Calculated properties

Crystal; Space group; Functional; Photon energy hν at the 1 per micron onset of direct absorption [eV]; Calculated energy difference ΔE (absorption onset minus band gap) [eV]; Photon energy hν at the 10 per micron onset of direct absorption [eV]; Absorption coefficient at 589 nm from direct transitions [per μm]; Theoretical maximum power conversion efficiency of a 0.5 μm thick solar cell from direct absorption [%]
Na2MgMnF6; P21/c; r2SCAN+U shifted to the HSE06 gap; 7.22; 1.91; 9.03; 0.00; 0.0
Ag2HPO4; P3112; r2SCAN shifted to the HSE06 gap; 3.58; 0.65; 4.34; 0.00; 1.2
TlK3Cl4; I4/mmm; r2SCAN+rVV10 shifted to the HSE06 gap; 4.43; 0.02; 4.60; 0.00; 0.0
KNbP2O8; C2/c; r2SCAN shifted to the HSE06 gap; 4.38; 0.05; 4.52; 0.00; 0.0
CsYCrCl6; C2; r2SCAN+U+rVV10 shifted to the HSE06 gap; 3.47; 0.06; 6.21; 0.00; 0.3
HfCoLa2O6; P21/c; r2SCAN+U shifted to the HSE06 gap; 4.73; 0.24; 5.62; 0.00; 0.0
In3MnK3Br8; R-3m; r2SCAN+U+rVV10 shifted to the HSE06 gap; 3.84; 0.39; 4.20; 0.00; 0.2
BiNO6Se; C2/c; r2SCAN+rVV10 shifted to the HSE06 gap; 4.61; 0.15; 5.18; 0.00; 0.0
Re2BeO8; P-3m1; r2SCAN+rVV10 shifted to the HSE06 gap; 5.30; 0.13; 5.37; 0.00; 0.0
TaNiLaSrO6; Cm; r2SCAN+U shifted to the HSE06 gap; 4.51; 0.57; 5.24; 0.00; 0.0
TlN2H6Cl; C2/c; r2SCAN+rVV10 shifted to the HSE06 gap; 4.57; 0.19; 4.75; 0.00; 0.0
C15H16Cl2N2Pd; P-1; r2SCAN+rVV10 shifted to the HSE06 gap; 2.79; 0.03; 2.83; 0.00; 6.9